Calculated properties

r2SCAN + spin-orbit coupling predicts that Y₄TiO₄Se₄ (space group C2/m, No. 12) (remark: The undoped crystal's own electrons and holes change the coefficient by 10 μV/K or more up to 10¹⁸ per cm³ at 600 K and up to 10²⁰ at 900 K, and the second set's often at heavier doping and lower temperature too. Those values, of which some even have their sign reversed, hang on the gap, and on giving electrons and holes the same relaxation time. r2SCAN usually makes a gap too narrow. HSE06 gives these bands a gap of 1.18 eV) has an undoped electrical conductivity over relaxation time along the best-conducting direction at 300 K of 6.3e-05 ×10¹⁸ per Ω m s, an undoped electrical conductivity over relaxation time along the best-conducting direction at 600 K of 0.081 ×10¹⁸ per Ω m s, an undoped electrical conductivity over relaxation time along the best-conducting direction at 900 K of 1.1 ×10¹⁸ per Ω m s, an undoped conductivity-to-relaxation-time ratio in the second most conductive principal direction at 300 K of 9.3e-06 ×10¹⁸ per Ω m s, an undoped conductivity-to-relaxation-time ratio in the second most conductive principal direction at 600 K of 0.014 ×10¹⁸ per Ω m s and an undoped conductivity-to-relaxation-time ratio in the second most conductive principal direction at 900 K of 0.17 ×10¹⁸ per Ω m s.
r2SCAN + spin-orbit coupling gives holes in Ag₂CdSiS₄ (space group I4̄2m, No. 121) a maximum PF/τ at 300 K of 9.6 ×10¹⁰ W/(m K² s), a maximum PF/τ at 600 K of 24 ×10¹⁰ W/(m K² s) and a maximum PF/τ at 900 K of 36 ×10¹⁰ W/(m K² s).
MN15-L predicts that Sr₄Fe₃IrSi₄ (space group P4̄m2, No. 115) has a density of states N(E) averaged over approximately E_F ± 0.4 eV of 0.752 states/eV per atom.
DFT (r2SCAN) predicts that perovskite-type TbRh₃B has an unscreened intraband plasma energy of 3.69 eV, a ħω of the lowest plasmon of 7.76 eV, a percentage of solar radiation absorbed by an opaque slab of 48 %, a visible light transmittance of a 10 nm film of 16 % and a mean imaginary part of the interband dielectric function from 800 to 2500 nm of 14.
hybrid DFT (HSE06) gives ordered Ge₀.₄₃₇₅Si₀.₅₆₂₅ (space group Pm, No. 6) a calculated lowest direct bandgap of 1.15 eV and a calculated band gap in the presence of spin-orbit coupling of 0.94 eV.
r2SCAN+U gives BaHoFe₂O₅ (space group Pmma, No. 51) a K/μ of 2.26, a P-wave velocity V_P of 5.69 km/s, a transverse wave speed c_T of 3.00 km/s, an average speed of sound of 3.35 km/s, a Debye temperature of 425 K and a minimal lattice thermal conductivity (k_min) of 1.2 W m⁻¹ K⁻¹.
r2SCAN+U gives ordered CeOBr₀.₅Cl₀.₅ (space group P4mm, No. 99) a calculated lowest direct bandgap of 1.33 eV.
hybrid DFT (HSE06) predicts that F on O's site next to F on O's site in Si2N2O (space group Cmc21) has a net spin magnetic moment m_s at defect charge +2 of 0 μB, a net spin magnetic moment m_s at defect charge 0 of 0 μB and a net spin magnetic moment m_s at defect charge -2 of 0 μB.
DFT (r2SCAN) gives Ca₃Pd₂Ga₃Ge (space group P6̄2m, No. 189) a V_zz(Ge) of 2.57 ×10²¹ V/m², a (V_xx − V_yy)/V_zz at the Ge site of 0.00, an absolute value of the nuclear quadrupole coupling constant of germanium of 12.2 MHz and a highest Ge NQR frequency of 2.03 MHz.
hybrid DFT (HSE06) predicts that CdBe₂Se₃ (space group Fdd2, No. 43) has a calculated lowest direct bandgap of 3.39 eV.
DFT (r2SCAN) gives CaCrRh₂ (space group P4/mmm, No. 123) a magnetization M of 0.67 μ_B/atom.
When Te2O5 (P21) is measured, the density is 5.69 g/cm³. r2SCAN+rVV10 gives Te₂O₅ (space group P2₁, No. 4) a density of 5.76 g/cc, a decomposition energy ΔE_d (compound minus competing phases) of 1 meV atom⁻¹ and a cohesive energy per atom of 3.82 eV/atom.